## Rb6SnI8 (R-3)
r2SCAN+rVV10, an upper bound results
polar well depth: 0.0 meV atom⁻¹
energy barrier for polarization reversal: 0.0 meV atom⁻¹